Simulation summary

r2SCAN+rVV10 run on Se3ThTl2 (No. 12) finished: mean Bader basin volume (Tl) = 31.5 Å³, mean Bader basin volume (Th) = 22.5 Å³, mean Bader basin volume (Se) = 34.4 Å³